Simulation summary

* Mg2Cu (Fddd): r2SCAN bulk resistivity times mean free path along the axis where the product is largest 17.2 ×10⁻¹⁶ Ω m²
* Ti2Ag2P2S11(001) slab (#62), 2 S termination above 2 Ag, from the bulk band edges: r2SCAN+rVV10 E_vac − E_VBM 5.80 eV
* Ba2HgS3 (Pnma), (001) surface, ending in Hg over S, from the bulk band edges: r2SCAN+rVV10 E_vac − E_VBM 5.76 eV
* AgAlGeSe2S2 (C2): PBEsol Voigt–Reuss–Hill shear modulus 20.62 GPa, E_Hill 52.54 GPa, highest Γ-point phonon frequency of the simulation cell 428.6 1/cm, mixing energy relative to AgAlGeSe4 and AgAlGeS4 in the I-4 structure 3.029 meV per atom, Poisson's ratio (Voigt–Reuss–Hill average) 0.274, longitudinal wave velocity of the polycrystalline aggregate 3.850 km s⁻¹
* PdCs2I2Cl4 (#139): HSE06 + SOC intrinsic Seebeck coefficient at 900 K -633 μV K⁻¹
* BiSnMg14 (#38): r2SCAN Sn 5s partial density of states at the Fermi level per eV per Sn atom 0.049, Sn 5p partial density of states at the Fermi level per eV per Sn atom 0.46, Bi 6s partial density of states at the Fermi level per eV per Bi atom 0.027, Bi 6p partial density of states at the Fermi level per eV per Bi atom 0.32
* RuMg2NaH7 (#194): r2SCAN shifted to the HSE06 gap real part of the refractive index at 589 nm with the electric field perpendicular to c 2.03, refractive index along the c axis at 589 nm 1.94
* CuRhTiSi2 (#119), on the lattice of ZrRhCuSi2: BEEF-vdW D(E) averaged from about 0.2 eV below to about 0.2 eV above EF 0.598 states/eV per atom
* ZnHg2Te3 (#9): HSE06 + SOC intrinsic Seebeck coefficient at 300 K -509 μV K⁻¹, intrinsic Seebeck coefficient at 600 K -248 μV K⁻¹, intrinsic Seebeck coefficient at 900 K -165 μV K⁻¹
* Ir3Sn4 (R-3m): r2SCAN average partial charge on iridium by Bader partitioning -1.06 e, average partial charge on tin by Bader partitioning 0.80 e
* Al10MgCa4C10 (#12), wavelength: 405, thickness: 400, diameter: 20, bias: 0.8, gap: HSE06, bands: semilocal: HSE06, without spin-orbit coupling calculated absorber energy bandgap (Eg) in the photodiode 1.81 eV
* CrBiS2 (#11): r2SCAN+rVV10 average partial charge on bismuth by Bader partitioning 0.49 e, average partial charge on chromium by Bader partitioning 1.41 e, average partial charge on sulfur by Bader partitioning -0.95 e
* perovskite WLaN3(11-20) slab: r2SCAN E_vac − E_VBM 5.40 eV
* GdVO3 (Pnma): r2SCAN+SOC (remark: not the ground state) D(E) averaged from about 0.4 eV below to about 0.4 eV above EF 0.381 states/eV per atom, highest spin magnetic moment among all atomic sites 6.750 μB, maximum absolute local orbital moment 0.036 μB
* InPd6Mg5 (#71): r2SCAN real part of the dielectric constant at a wavelength of 633 nm -9.0, ε″(633 nm) 6.5
* SrZnF5 (C2/c): r2SCAN valence-band separation Ev1 − Ev2 within the VBM spin channel 0.35 eV